formula; space group; system; method; remark; result
rhombohedral Ca3Ir2Zn intermetallic; R-3c; -; r²SCAN; -; "quadrupole coupling size (Zn) 31.6 MHz; highest NQR line (Zn) 9.48 MHz"
cubic V7Au intermetallic; Pm-3; -; r²SCAN; -; "interband ε2 (0.5 eV) 73; interband ε2 (0.75 eV) 67; interband ε2 (1 eV) 65; interband ε2 (1.25 eV) 47; interband ε2 (1.5 eV) 48; interband ε2 (2 eV) 26"
monoclinic sodium calcium chloride Na2Ca3Cl8; C2/m; -; HSE06; -; "computed least direct gap 6.86 eV; computed band gap with spin-orbit coupling 6.85 eV"
rhombohedral bismuth gallium oxide BiGaO3; R3c; -; r²SCAN; -; "powder d 8.30 pm/V; largest d with pump and harmonic polarised alike 11.3 pm/V; Miller ratio 0.090 pm/V"
SnB4S7; Pmn21; -; G0W0 with the Wannier-Mott model (from r²SCAN); estimated for the indirect exciton, with the direct one at 3.44 eV, and with the binding by the Wannier-Mott model; computed optical gap by G0W0 and the Bethe-Salpeter equation 3.20 eV
tetragonal Y5MgCu4 intermetallic; P4/mmm; -; r²SCAN; -; "electrons per atom (filled shells, Y 4d) 2.3; band centre from the Fermi level (filled shells, Y 4d) -1.82 eV; electrons per atom (filled shells, Cu 3d) 9.7; band centre from the Fermi level (filled shells, Cu 3d) -3.15 eV"
monoclinic MnPd3In intermetallic; C2/c; -; r²SCAN; -; "plasma frequency 4.28 eV; rms Fermi velocity 5.74 ×10⁵ m/s; resistivity times mean free path 16.4 ×10⁻¹⁶ Ω m²; lowest plasma frequency 3.72 eV; highest plasma frequency 4.57 eV; resistivity times mean free path along best axis 14.5 ×10⁻¹⁶ Ω m²"
rhombohedral aluminum germanide Al6Ge5; R-3c; -; r²SCAN with spin–orbit coupling; The undoped crystal's own electrons and holes change the coefficient by 10 μV/K or more up to 10¹⁸ per cm³ at 600 K and up to 10¹⁹ at 900 K, and the second set's often at heavier doping and lower temperature too. Those values, of which some even have their sign reversed, hang on the gap, and on giving electrons and holes the same relaxation time. r2SCAN usually makes a gap too narrow. HSE06 gives these bands a gap of 0.78 eV; "undoped Seebeck coefficient (300 K) -274 μV/K; undoped Seebeck coefficient (600 K) -187 μV/K; undoped Seebeck coefficient (900 K) -117 μV/K"
Ta5Ga6; Cmmm; at 10 GPa; N12; -; density of states within about 0.4 eV of the Fermi level 0.430 states/eV per atom
CsEuYF7; Cm; (201) surface; r²SCAN+rVV10; -; surface energy 0.55 J/m2
monoclinic bismuth tin fluoride BiSnF5; P2_1/c; -; r²SCAN+rVV10; -; computed band gap 4.21 eV
rhombohedral barium zirconium borate; R-3; -; r²SCAN+rVV10; -; "density 4.44 g/cm³; energy above competing phases -9 meV/atom; cohesive energy 7.01 eV/atom"
trigonal barium tetragermanate; P321; -; MPB, on r²SCAN with the gap of HSE06; -; shortest wavelength at which a waveguide's dispersion is anomalous 608 nm
Ir2ZnSi; Fm-3m; (110) surface; RPBE; -; "adsorption energy of H by RPBE -0.50 eV; adsorption energy of OH by RPBE 0.21 eV; adsorption energy of H less that of OH by RPBE -0.71 eV"
monoclinic LiSbAt4; C2/m; -; r²SCAN+rVV10; -; "hole mass (along b) 0.62 m_e; hole mass (at 5° from [10−1]) 0.63 m_e; hole mass (at 24° from the normal to the ab plane) 1.3 m_e"
orthorhombic cesium barium tin sulfide CsBa2SnS4; Cmcm; -; r²SCAN+rVV10; -; "colour CIELAB (L*) 42; colour CIELAB (a*) 0.00; colour CIELAB (b*) -7; colour CIELAB (C*) 7"